Computed values

* radium gold oxide RaAuO2 (C2/m, #12): r2SCAN meta-GGA me* 1.30 m0
* barium aluminum vanadium fluoride Ba2AlV2F11 (P3_2, #145): r2SCAN+U magnetic moment per atom 0.0 μ_B/atom
* Cu2Au2Bi (P4/mbm): r2SCAN meta-GGA Bi NQCC (absolute value) 101 MHz, highest-frequency Bi NQR line 16.9 MHz
* calcite-type FeBO3 (R-3c): r2SCAN+U with the gap of HSE06, with independent particles extinction coefficient k of the film at 248 nm 1.07, refractive index n of the film at 248 nm 2.27